DFT results

According to r2SCAN, Mn5As2O12 [R-3] has a volume of the conventional unit cell (hexagonal axes, 57 atoms) of 581.4 Å³. At the MACE-MPA-0+D3(BJ) (machine-learned potential) level, B3P2As [I-4m2] shows a conventional cell volume of 144.3 Å³ and a number of atoms in the cell of 12. At the LDA level, MgSc3Ag2 [P4/mmm] shows a volume of the unit cell (6 atoms) of 119.2 Å³. At the PBEsol level, AlGa2Si3P3 [Cm] shows a cell volume (Z = 4) of 726.6 Å³ and a volume per atom of 20.18 Å³. According to r²SCAN+rVV10, HgTc2O8 [P-3m1] has a volume of the conventional unit cell (11 atoms) of 164.0 Å³. According to Stillinger-Weber (force field), wurtzite mercury sulfide has a unit cell volume of 100.5 Å³ and a number of atoms in the cell of 4. According to r2SCAN, KCuAu2S2 [P21/m] has a conventional cell volume of 307.4 Å³ and a number of formula units Z of 2. According to PET-OMAD-S (machine-learned potential), Pb2HgH6 [I4/mmm] has a volume of the conventional unit cell of 218.8 Å³, a number of atoms in the cell of 18 and a volume per atom of 12.16 Å³. At the PET-OMat-S (machine-learned potential) level, Mn3Sn [P63/mmc] shows a cell volume (8 atoms) of 104.7 Å³ and a volume per atom of 13.09 Å³. According to CHGNet 0.3.0 (machine-learned potential), Ba2HfO4 [I4/mmm] has a conventional cell volume of 240.2 Å³ and a number of atoms in the cell of 14. At the r2SCAN level, Tl5CeS4 [C2/m] shows a volume of the conventional unit cell of 611.8 Å³ and a number of atoms in the cell of 20. At the r²SCAN+rVV10 level, KSbS2 [P21/c] shows a unit cell volume of 476.3 Å³, a number of atoms in the cell of 16 and a volume per atom of 29.77 Å³. According to PBE, LaTiSc2O6 [I-42m] has a cell volume V (20 atoms) of 248.0 Å³. According to r2SCAN, Fe2AlB2 [Pbam] has a cell volume (Z = 4) of 178.0 Å³. According to r2SCAN, Ni6Ge2As [P-62m] has a conventional cell volume of 107.6 Å³ and a number of formula units Z of 1. According to r2SCAN, Au2RuO5 [Cmmm] has a unit cell volume (32 atoms) of 462.4 Å³. At the r²SCANh level, Cu16B15PS32 [P-4] shows a unit cell volume (64 atoms) of 921.0 Å³. According to PET-OMAD-S (machine-learned potential), HfTi4ZrN6 [P4/mmm] has a cell volume V (Z = 1) of 122.2 Å³. According to LDA, InAl2GaO6 [R3] has a unit cell volume (hexagonal axes) of 284.2 Å³, a number of formula units Z of 3 and a volume per atom of 9.472 Å³. At the r2SCAN level, Pb2MgUO6 [P21/c] shows a volume of the unit cell of 282.4 Å³, a number of formula units Z of 2 and a volume per atom of 14.12 Å³. At the PBEsol level, CSi7 [Pm] shows a unit cell volume of 137.2 Å³, a number of formula units Z of 1 and a volume per atom of 17.14 Å³. At the HSE06 level, Ba2Au2STeF2 [P4mm] shows a volume of the unit cell (8 atoms) of 182.3 Å³ and a volume per atom of 22.79 Å³. At the r²SCAN+U+rVV10 level, rutile TiO2 [P42/mnm] shows a unit-cell volume (Z = 2) of 62.28 Å³. At the AM05 level, SrCaAu2Sb2 [Cm] shows a cell volume of 321.6 Å³, a number of atoms in the cell of 12 and a volume per atom of 26.80 Å³. At the BLYP level, 4H-Ge [P63/mmc] shows a cell volume of 205.7 Å³ and a number of atoms in the cell of 8. According to r²SCAN+rVV10, Bi4Br3 [P-31m] has a unit cell volume of 523.9 Å³ and a number of formula units Z of 2. At the r2SCAN level, MoP2 [Cmc21] shows a cell volume V of 177.1 Å³ and a number of atoms in the cell of 12. At the HSE06 level, BeCdSi2Bi4 [I-4] shows a unit cell volume of 481.6 Å³, a number of atoms in the cell of 16 and a volume per atom of 30.10 Å³. At the r2SCAN level, CoNiAlSi2 [P3m1] shows a volume of the conventional unit cell (5 atoms) of 61.25 Å³. At the MACE-MPA-0 (machine-learned potential) level, La4Ti2MgZnN2 [I4/mmm] shows a unit cell volume (20 atoms) of 456.0 Å³. At the PBEsol level, Sc3BiTe2 [I4/mmm] shows a unit cell volume (12 atoms) of 300.2 Å³. At the r2SCAN level, Zr2Ni2GeSb [I-42d] shows a unit cell volume of 429.7 Å³ and a number of formula units Z of 4.